{"formula": "GaSiSb", "sg": "P-42m", "xc": "r2SCAN+rVV10", "volume of the unit cell [Å³]": 1825, "number of atoms in the cell": 72}
{"formula": "Mg4InNbO8", "sg": "F-43m", "xc": "DFT (PBEsol)", "conventional cell volume [Å³]": 639.5, "number of atoms in the cell": 56}
{"formula": "PuSe5Y4", "sg": "Immm, orthorhombic", "xc": "r2SCAN meta-GGA", "cell volume [Å³]": 485.0, "number of atoms in the cell": 20}
{"formula": "AlSb", "sg": "I-4m2, tetragonal", "xc": "r2SCAN meta-GGA", "cell volume V (4 atoms) [Å³]": 93.05, "volume per atom [Å³]": 23.26}
{"formula": "Mg3O5Ta", "sg": "P2/c, monoclinic", "xc": "r2SCAN meta-GGA", "unit cell volume [Å³]": 377.3, "number of atoms in the cell": 36}
{"formula": "Cd2Li3Rb3S6Zn", "sg": "F222, orthorhombic", "xc": "r2SCAN meta-GGA", "unit-cell volume [Å³]": 1407, "number of formula units Z": 4}
{"formula": "Co8Pt3", "sg": "C2/m, monoclinic", "xc": "EAM (force field)", "unit cell volume (Z = 2) [Å³]": 263.0}
{"formula": "C15H14O7", "sg": "P2_1, monoclinic", "xc": "r2SCAN+rVV10", "unit cell volume [Å³]": 658.8, "number of atoms in the cell": 72}
{"formula": "wurtzite-derived Mg2N3P", "xc": "vdW-DF3-opt2", "unit cell volume (Z = 4) [Å³]": 262.2}
{"formula": "VIBr", "sg": "Pna21", "xc": "r2SCAN meta-GGA", "unit cell volume (12 atoms) [Å³]": 339.5, "volume per atom [Å³]": 28.29}
{"formula": "SbSeTeTl", "sg": "Pmm2, orthorhombic", "xc": "rVV10", "cell volume (Z = 3) [Å³]": 372.5, "volume per atom [Å³]": 31.04}
{"formula": "AgSbZn", "sg": "C2/m, monoclinic", "xc": "r2SCAN meta-GGA", "conventional cell volume [Å³]": 271.3, "number of atoms in the cell": 12, "volume per atom [Å³]": 22.61}
{"formula": "B2 MoW", "sg": "Pm-3m, cubic", "xc": "EAM (force field)", "cell volume [Å³]": 31.80, "number of atoms in the cell": 2}
{"formula": "CsKNa4Rb2Te4", "sg": "I4mm, tetragonal", "xc": "MACE-MPA-0 (machine-learned potential)", "unit-cell volume [Å³]": 911.3, "number of formula units Z": 2}
{"formula": "Al15SbSe8Si8", "sg": "C2, monoclinic", "xc": "r2SCANh", "volume of the conventional unit cell [Å³]": 1508, "number of atoms in the cell": 64}
{"formula": "LiPdH3", "sg": "Pm-3m", "xc": "r2SCAN meta-GGA", "cell volume V (Z = 1) [Å³]": 42.15}
{"formula": "rhombohedral IKO3", "xc": "DFT-LDA", "unit cell volume (hexagonal axes, Z = 3) [Å³]": 242.0}
{"formula": "Bi2Li9Sb", "sg": "Immm, orthorhombic", "xc": "r2SCAN meta-GGA", "volume of the conventional unit cell [Å³]": 440.9, "number of formula units Z": 2}
{"formula": "TaVMn4Ga2", "sg": "I4/mmm", "xc": "DFT (PBEsol)", "remark": "doubtful", "unit cell volume [Å³]": 199.7, "number of formula units Z": 2}
{"formula": "vacancy-ordered double perovskite Cl6Cs2Te", "xc": "DFT-LDA", "conventional cell volume (36 atoms) [Å³]": 1033}
{"formula": "Au3GeSr2", "sg": "R-3m, rhombohedral", "xc": "DFT (PBEsol)", "volume of the conventional unit cell (hexagonal axes) [Å³]": 395.2, "number of formula units Z": 3, "volume per atom [Å³]": 21.96}
{"formula": "CdGaSSb", "sg": "R3m, rhombohedral", "xc": "HSE06 hybrid DFT", "unit cell volume (hexagonal axes, 12 atoms) [Å³]": 327.9}
{"formula": "Al2O4Sr", "sg": "Pnma, orthorhombic", "xc": "r2SCAN meta-GGA", "volume of the conventional unit cell (28 atoms) [Å³]": 284.2}
{"formula": "Ni3CdP", "sg": "Pm-3m", "xc": "MACE-MPA-0 (machine-learned potential)", "cell volume [Å³]": 73.69, "number of formula units Z": 1, "volume per atom [Å³]": 14.74}